Within r2SCAN meta-GGA, the (001) surface of HfN2 (I4/mcm) (another cut) is found to have a surface energy of 3.77 J/m².
Within r2SCAN meta-GGA, orthorhombic Hf2N2Te (Immm) is found to have a bulk over shear modulus of 2.10, a longitudinal sound speed of 4.76 km/s, a transverse sound speed of 2.57 km/s, a mean sound speed of 2.87 km/s, a Debye temperature of 319 K and a minimum lattice thermal conductivity of 0.77 W/(m K).